Simulation summary

We ran PBEsol on Al3Rh3NiPd2Zn3 (Imm2) and found that its DOS within ~0.4 eV of E<sub>F</sub> is 0.388 states/eV per atom and its maximum zone-centre phonon frequency ω<sub>max</sub> of the modelled cell is 314.2 1/cm.
When neutral oxygen at an interstitial site in YAuSi (Pnma, No. 62) (24-atom simulation cell) is calculated with BEEF-vdW, the DOS within ~0.4 eV of E<sub>F</sub> is 0.363 states/eV per atom.
We ran BEEF-vdW on Sc3Pd2Zn3 (P-62m) and found that its DOS within ~0.4 eV of E<sub>F</sub> is 0.696 states/eV per atom.
We ran PBEsol on neutral boron at an interstitial site in 211 MAX phase Ta<sub>2</sub>AlC (32-atom simulation cell) and found that its DOS within ~0.4 eV of E<sub>F</sub> is 0.359 states/eV per atom.
When the neutral antimony vacancy in CaCuSb (P6<sub>3</sub>/mmc, No. 194) (24-atom simulation cell) is calculated with r2SCAN, the DOS within ~0.4 eV of E<sub>F</sub> is 0.170 states/eV per atom.
When phosphorus at the indium position in InBi (indium bismuthide) (P4/nmm, No. 129) (1 of 16 replaced) is calculated with r2SCAN, the DOS within ~0.4 eV of E<sub>F</sub> is 0.337 states/eV per atom.
When Ti<sub>4</sub>PtNiAl<sub>6</sub> (Imm2, No. 44) is calculated with vdW-DF-cx, the DOS within ~0.4 eV of E<sub>F</sub> is 0.707 states/eV per atom.
When niobium at the zirconium position in Zr<sub>2</sub>PtGa<sub>2</sub> (P4/mbm, No. 127) (1 of 12 replaced) is calculated with PBEsol, the DOS within ~0.4 eV of E<sub>F</sub> is 0.450 states/eV per atom.